Simulation summary

formula & symmetry & method & result \\
\hline
Ba3Sr6Zn & P-3m1 & r²SCAN & Fermi-level DOS projected onto Ba 5d orbitals (per eV per Ba atom) 0.70; Fermi-level DOS projected onto Sr 4d orbitals (per eV per Sr atom) 0.47; Fermi-level DOS projected onto Zn 3d orbitals (per eV per Zn atom) 0.003 \\
CrNbSe4 & P2/m & r²SCAN+rVV10 & Fermi-level DOS projected onto Cr 3d orbitals (per eV per Cr atom) 0.073; Fermi-level DOS projected onto Nb 4d orbitals (per eV per Nb atom) 0.26; Fermi-level DOS projected onto Se 4p orbitals (per eV per Se atom) 0.11 \\
CsRbPaO$_4$ & I4mm & r²SCAN & Fermi-level DOS projected onto Pa 6d orbitals (per eV per Pa atom) 0.009; Fermi-level DOS projected onto Pa 5f orbitals (per eV per Pa atom) 0.21; Fermi-level DOS projected onto O 2p orbitals (per eV per O atom) 0.31 \\
Co$_7$Rh$_3$ & C2/m & r²SCAN & Fermi-level DOS projected onto Co 3d orbitals (per eV per Co atom) 0.71; Fermi-level DOS projected onto Rh 4d orbitals (per eV per Rh atom) 0.62 \\
Pd$_6$Sn$_2$S & P$\bar{6}$2m & r²SCAN & Fermi-level DOS projected onto Pd 4d orbitals (per eV per Pd atom) 0.21; Fermi-level DOS projected onto Sn 5s orbitals (per eV per Sn atom) 0.053; Fermi-level DOS projected onto Sn 5p orbitals (per eV per Sn atom) 0.30; Fermi-level DOS projected onto S 3p orbitals (per eV per S atom) 0.38 \\
Sc$_2$RhPtGa$_4$ & Amm2 & r²SCAN & Fermi-level DOS projected onto Sc 3d orbitals (per eV per Sc atom) 0.84; Fermi-level DOS projected onto Rh 4d orbitals (per eV per Rh atom) 0.45; Fermi-level DOS projected onto Pt 5d orbitals (per eV per Pt atom) 0.21; Fermi-level DOS projected onto Ga 4s orbitals (per eV per Ga atom) 0.034; Fermi-level DOS projected onto Ga 4p orbitals (per eV per Ga atom) 0.32 \\
La$_4$PtTe$_2$S & P2/m & r²SCAN+rVV10 & Fermi-level DOS projected onto La 5d orbitals (per eV per La atom) 0.84; Fermi-level DOS projected onto La 4f orbitals (per eV per La atom) 0.097; Fermi-level DOS projected onto Pt 5d orbitals (per eV per Pt atom) 0.10; Fermi-level DOS projected onto Te 5s orbitals (per eV per Te atom) 0.006; Fermi-level DOS projected onto Te 5p orbitals (per eV per Te atom) 0.094; Fermi-level DOS projected onto S 3p orbitals (per eV per S atom) 0.036 \\
Tl$_2$PuTe$_3$ & C2/m & r²SCAN+rVV10 & Fermi-level DOS projected onto Tl 6s orbitals (per eV per Tl atom) 0.16; Fermi-level DOS projected onto Tl 6p orbitals (per eV per Tl atom) 0.032; Fermi-level DOS projected onto Pu 6d orbitals (per eV per Pu atom) 0.17; Fermi-level DOS projected onto Pu 5f orbitals (per eV per Pu atom) 2.32; Fermi-level DOS projected onto Te 5s orbitals (per eV per Te atom) 0.004; Fermi-level DOS projected onto Te 5p orbitals (per eV per Te atom) 0.25 \\
La$_3$Zn$_2$Ge$_2$ & Immm & r²SCAN & Fermi-level DOS projected onto La 5d orbitals (per eV per La atom) 0.71; Fermi-level DOS projected onto La 4f orbitals (per eV per La atom) 0.049; Fermi-level DOS projected onto Zn 3d orbitals (per eV per Zn atom) 0.008; Fermi-level DOS projected onto Ge 4s orbitals (per eV per Ge atom) 0.006; Fermi-level DOS projected onto Ge 4p orbitals (per eV per Ge atom) 0.086 \\
ScZn2In & Amm2 & r²SCAN & Fermi-level DOS projected onto Sc 3d orbitals (per eV per Sc atom) 0.77; Fermi-level DOS projected onto Zn 3d orbitals (per eV per Zn atom) 0.008; Fermi-level DOS projected onto In 5s orbitals (per eV per In atom) 0.017; Fermi-level DOS projected onto In 5p orbitals (per eV per In atom) 0.27 \\
Y3IrAl3SnSi & P-6 & r²SCAN & Fermi-level DOS projected onto Y 4d orbitals (per eV per Y atom) 0.42; Fermi-level DOS projected onto Ir 5d orbitals (per eV per Ir atom) 0.21; Fermi-level DOS projected onto Al 3p orbitals (per eV per Al atom) 0.12; Fermi-level DOS projected onto Sn 5s orbitals (per eV per Sn atom) 0.008; Fermi-level DOS projected onto Sn 5p orbitals (per eV per Sn atom) 0.089; Fermi-level DOS projected onto Si 3p orbitals (per eV per Si atom) 0.072 \\
LaMg2Pd2Ga2 & R-3m & r²SCAN & Fermi-level DOS projected onto La 5d orbitals (per eV per La atom) 0.93; Fermi-level DOS projected onto La 4f orbitals (per eV per La atom) 0.12; Fermi-level DOS projected onto Pd 4d orbitals (per eV per Pd atom) 0.18; Fermi-level DOS projected onto Ga 4s orbitals (per eV per Ga atom) 0.031; Fermi-level DOS projected onto Ga 4p orbitals (per eV per Ga atom) 0.73 \\
Ti$_2$MoCo & Fm$\bar{3}$m & r²SCAN & Fermi-level DOS projected onto Ti 3d orbitals (per eV per Ti atom) 0.53; Fermi-level DOS projected onto Mo 4d orbitals (per eV per Mo atom) 0.99; Fermi-level DOS projected onto Co 3d orbitals (per eV per Co atom) 1.02 \\
FeCo4 & C2/m & r²SCAN & Fermi-level DOS projected onto Fe 3d orbitals (per eV per Fe atom) 0.39; Fermi-level DOS projected onto Co 3d orbitals (per eV per Co atom) 0.74 \\
LuAuAl & P$\bar{6}$2m & r²SCAN & Fermi-level DOS projected onto Lu 5d orbitals (per eV per Lu atom) 0.69; Fermi-level DOS projected onto Lu 4f orbitals (per eV per Lu atom) 0.003; Fermi-level DOS projected onto Au 5d orbitals (per eV per Au atom) 0.077; Fermi-level DOS projected onto Al 3p orbitals (per eV per Al atom) 0.46 \\
MoFePt$_4$ & C2/m & r²SCAN & Fermi-level DOS projected onto Mo 4d orbitals (per eV per Mo atom) 0.83; Fermi-level DOS projected onto Fe 3d orbitals (per eV per Fe atom) 0.60; Fermi-level DOS projected onto Pt 5d orbitals (per eV per Pt atom) 0.35 \\
SrGaGe & P6$_3$/mmc & r²SCAN & Fermi-level DOS projected onto Sr 4d orbitals (per eV per Sr atom) 0.44; Fermi-level DOS projected onto Ga 4s orbitals (per eV per Ga atom) 0.032; Fermi-level DOS projected onto Ga 4p orbitals (per eV per Ga atom) 0.25; Fermi-level DOS projected onto Ge 4s orbitals (per eV per Ge atom) 0.009; Fermi-level DOS projected onto Ge 4p orbitals (per eV per Ge atom) 0.20 \\
SrY$_3$V$_4$O$_{16}$ & P$\bar{4}$m2 & r²SCAN & Fermi-level DOS projected onto Sr 4d orbitals (per eV per Sr atom) 0.017; Fermi-level DOS projected onto Y 4d orbitals (per eV per Y atom) 0.010; Fermi-level DOS projected onto V 3d orbitals (per eV per V atom) 0.006; Fermi-level DOS projected onto O 2p orbitals (per eV per O atom) 0.49 \\
Nb$_2$Ru$_3$Al & Cmmm & r²SCAN & Fermi-level DOS projected onto Nb 4d orbitals (per eV per Nb atom) 0.78; Fermi-level DOS projected onto Ru 4d orbitals (per eV per Ru atom) 0.44; Fermi-level DOS projected onto Al 3p orbitals (per eV per Al atom) 0.036 \\
Rh$_4$SiP & R$\bar{3}$m & r²SCAN & Fermi-level DOS projected onto Rh 4d orbitals (per eV per Rh atom) 0.46; Fermi-level DOS projected onto Si 3p orbitals (per eV per Si atom) 0.19; Fermi-level DOS projected onto P 3p orbitals (per eV per P atom) 0.20 \\
CuAu$_6$Ga & I4/mmm & r²SCAN & Fermi-level DOS projected onto Cu 3d orbitals (per eV per Cu atom) 0.083; Fermi-level DOS projected onto Au 5d orbitals (per eV per Au atom) 0.080; Fermi-level DOS projected onto Ga 4s orbitals (per eV per Ga atom) 0.12; Fermi-level DOS projected onto Ga 4p orbitals (per eV per Ga atom) 0.37 \\
Li$_2$As & P$\bar{6}$2c & r²SCAN & Fermi-level DOS projected onto As 4s orbitals (per eV per As atom) 0.005; Fermi-level DOS projected onto As 4p orbitals (per eV per As atom) 0.47 \\
Ba$_3$IrZn$_2$ & Pnma & r²SCAN & Fermi-level DOS projected onto Ba 5d orbitals (per eV per Ba atom) 0.92; Fermi-level DOS projected onto Ir 5d orbitals (per eV per Ir atom) 0.42; Fermi-level DOS projected onto Zn 3d orbitals (per eV per Zn atom) 0.008 \\
Ba$_2$Au$_5$Ga$_5$ & Amm2 & r²SCAN & Fermi-level DOS projected onto Ba 5d orbitals (per eV per Ba atom) 0.43; Fermi-level DOS projected onto Au 5d orbitals (per eV per Au atom) 0.057; Fermi-level DOS projected onto Ga 4s orbitals (per eV per Ga atom) 0.051; Fermi-level DOS projected onto Ga 4p orbitals (per eV per Ga atom) 0.24 \\